| compound | space group | system | theory | remark | result | observed |
|---|---|---|---|---|---|---|
| rhombohedral Ca<sub>3</sub>Lu<sub>4</sub>O<sub>9</sub> | No. 146 | - | DFT (r2SCAN) | - | average volume per atom 14 Å³/atom | - |
| Pb2PaVO6 | P21/c | - | DFT (r2SCAN) | - | electron DOS mass m<sub>de</sub> 4.4 m_0; CB effective density of states at 300 K 2.3e+20 per cm³; gap to the next-higher conduction band in the same spin channel 0.33 eV; hole effective mass 15 m_0; hole density-of-states effective mass 14 m_0; valence band effective density of states N<sub>v</sub> at 300 K 1.4e+21 per cm³ | - |
| Hf2RuPdSb2 | I-42d | - | DFT (r2SCAN) | - | number of 5s electrons per antimony atom in filled states 1.5; centre of gravity of the occupied Sb 5s states with respect to the top of the valence band -10.14 eV; number of 5p electrons per antimony atom in filled states 3.6; centre of gravity of the occupied Sb 5p states with respect to the top of the valence band -3.54 eV | - |
| inverse perovskite Ca<sub>3</sub>SnO | - | - | DFT (r2SCAN) | - | phonon thermal conductivity κ<sub>ph</sub> in the direction where it is highest, from the Boltzmann equation with r2SCAN at 300 K 6.84 W/(m·K) | - |
| monoclinic Sr<sub>3</sub>In<sub>2</sub>Si<sub>4</sub> | No. 12 | - | DFT (r2SCAN) | - | stiffness coefficient c<sub>44</sub> 27.3 GPa; stiffness coefficient c<sub>55</sub> 30.0 GPa; stiffness coefficient c<sub>66</sub> 44.6 GPa; stiffness coefficient c<sub>15</sub> 1.6 GPa; stiffness coefficient c<sub>25</sub> -7.1 GPa; stiffness coefficient c<sub>35</sub> -2.4 GPa | - |
| triclinic Sr<sub>2</sub>CaHgB<sub>4</sub>O<sub>10</sub> | No. 2 | - | DFT (r2SCAN) | - | density ρ 4.35 g cm⁻³; energy relative to competing phases 43 meV atom⁻¹; cohesive energy of the solid 5.96 eV/atom | - |
| orthorhombic Mg<sub>3</sub>Pd | No. 59 | - | DFT (r2SCAN) | - | plasma energy ħω_p 6.44 eV; rms Fermi velocity ⟨v_F²⟩^(1/2) 8.82 ×10⁵ m/s; bulk resistivity × electron mean free path 11.2 ×10⁻¹⁶ Ω m²; lowest plasma frequency ω<sub>p</sub> 5.68 eV; ħω_p (max) 7.52 eV; figure of merit ρλ along the optimal transport axis 8.80 ×10⁻¹⁶ Ω m² | - |
| orthorhombic MnZnGe | No. 63 | - | DFT (r2SCAN) | - | density ρ 6.91 g cm⁻³; energy relative to competing phases 146 meV atom⁻¹; cohesive energy of the solid 2.83 eV/atom; DOS at the Fermi level 0.32 per eV per atom | - |
| Mg2MnTiN4 | P2/m | - | DFT (r2SCAN) | - | paramagnetic Curie–Weiss temperature -102 K | - |
| Al2Mo4O9 | P-3c1 | - | hybrid DFT (HSE06) | - | theoretical bandgap 1.8 eV | - |
| tetragonal La<sub>5</sub>SbTe<sub>4</sub> | No. 87 | (310) surface | r2SCAN+rVV10 | - | specific surface energy 0.6 J/m² | - |
| hexagonal CsNiF<sub>3</sub> | No. 194 | - | hybrid DFT (HSE06) | - | electronic part of the relative permittivity (ε<sub>el</sub>) 2.25; refraction index 1.50; birefringence 0.036; sub-gap reflectivity R 0.040; α<sub>el</sub> 6.19 Å³ per formula unit | refractive index = 1.5102 (at 589 nm, greatest principal value) |
| tetragonal BaMnZnP | No. 129 | - | r2SCAN+rVV10 | - | reflectance (λ = 450 nm) 41 %; reflectance (λ = 550 nm) 38 %; reflectance (λ = 633 nm) 41 %; reflectance (λ = 650 nm) 43 % | - |
| rhombohedral RbYS<sub>2</sub> | No. 166 | antisite rubidium on the yttrium sublattice | hybrid DFT (HSE06) | further charges may be stable | ε(-/2-) − E<sub>v</sub> 0.64 eV; E<sub>c</sub> − ε(-/2-) 2.63 eV | - |
| trigonal CdBrCl | No. 156 | - | r2SCAN+rVV10 | - | d<sub>NN</sub>(Cd–Cl) 2.66 Å; d<sub>NN</sub>(Cd–Br) 2.76 Å | - |
| AgNiCoO4 | Pbcm | - | DFT (r2SCAN) | - | density ρ 5.82 g cm⁻³; energy relative to competing phases -13 meV atom⁻¹; cohesive energy of the solid 4.34 eV/atom | - |